First-principles data

compound; space group; case; functional; remark; result
Sr3In2P4; Pnnm; P on In's site, in the growth that favours it most; r²SCAN+rVV10 with HSE06 band edges; further charges may be stable; "formation energy with Fermi level at valence band top (charge +2) 0.54 eV; formation energy with Fermi level at valence band top (charge 0) 1.81 eV; formation energy with Fermi level at valence band top (charge -1) 3.03 eV; formation energy with Fermi level at valence band top (charge -2) 4.10 eV"
AlN; -; Cr at an interstitial site, at the defect's most favorable μ limit; r²SCAN with HSE06 band edges; -; "formation energy with Fermi level at valence band top (charge +4) -0.50 eV; formation energy with Fermi level at valence band top (charge +3) -1.19 eV; formation energy with Fermi level at valence band top (charge +2) 0.83 eV; formation energy with Fermi level at valence band top (charge +1) 3.75 eV; formation energy with Fermi level at valence band top (charge 0) 8.12 eV; formation energy with Fermi level at valence band top (charge -1) 14.31 eV"
4H-SiC; P63mc; P replacing C, Wyckoff 2a (0, 0, 0.19), at the chemical potential limit that most favors the defect; r²SCAN with HSE06 band edges; further charges may be stable; "formation energy with Fermi level at valence band top (charge +1) -0.05 eV; formation energy with Fermi level at valence band top (charge 0) 3.04 eV"
Ag2CdSiSe4; I-42m; interstitial H, in the growth that favours it most; r²SCAN+rVV10 with HSE06 band edges; -; "formation energy with Fermi level at valence band top (charge +1) 0.76 eV; formation energy with Fermi level at valence band top (charge -1) 2.75 eV"
Y4Al2O9; P21/c; Al vacancy, site 4e at 0.22 0.18 0.63, in the growth that favours it most; r²SCAN with HSE06 band edges; further charges may be stable; "formation energy with Fermi level at valence band top (charge +3) 0.22 eV; formation energy with Fermi level at valence band top (charge +2) 1.37 eV; formation energy with Fermi level at valence band top (charge +1) 2.73 eV; formation energy with Fermi level at valence band top (charge 0) 4.70 eV; formation energy with Fermi level at valence band top (charge -1) 7.19 eV; formation energy with Fermi level at valence band top (charge -2) 9.66 eV"
RuPSe; P21/c; Se vacancy, at the defect's most favorable μ limit; r²SCAN with HSE06 band edges; -; formation energy with Fermi level at valence band top (charge -2) 4.47 eV
TiZnF6; R-3; F vacancy, at the defect's most favorable μ limit; r²SCAN with HSE06 band edges; -; "formation energy with Fermi level at valence band top (charge +1) -4.09 eV; formation energy with Fermi level at valence band top (charge 0) 1.39 eV; formation energy with Fermi level at valence band top (charge -1) 7.71 eV"
Ga2Ca5Sb6; Pbam; C replacing Sb, Wyckoff position 4g (0.16, 0.82, 0), chemical potential limit giving the lowest defect formation energy; r²SCAN+rVV10 with HSE06 band edges; -; "formation energy with Fermi level at valence band top (charge 0) 3.40 eV; formation energy with Fermi level at valence band top (charge -1) 3.41 eV"
La2ZnTiO6; P21/c; Al on Zn's site, in the growth that favours it most; r²SCAN with HSE06 band edges; further charges may be stable; formation energy with Fermi level at valence band top (charge +1) -2.80 eV
AlGa7O12; P-1; Al self-interstitial, at the defect's most favorable μ limit; r²SCAN with HSE06 band edges; further charges may be stable; formation energy with Fermi level at valence band top (charge +3) -5.58 eV
HfS2; Fd-3m; Al replacing Hf, at the defect's most favorable μ limit; r²SCAN with HSE06 band edges; -; "formation energy with Fermi level at valence band top (charge +1) 1.10 eV; formation energy with Fermi level at valence band top (charge -1) 1.73 eV"
AuCl; I41/amd; Se replacing Cl, in equilibrium with the host's decomposition products; r²SCAN+rVV10 with HSE06 band edges; -; "formation energy with Fermi level at valence band top (charge 0) 0.91 eV; formation energy with Fermi level at valence band top (charge -1) 2.02 eV"